First-principles data

We ran r²SCAN on rhombohedral ZnPr3PO4 (R-3m, No. 166) and found that its unit-cell volume (hexagonal axes) is 935.3 Å³, its number of formula units Z is 6 and its volume per atom is 17.32 Å³.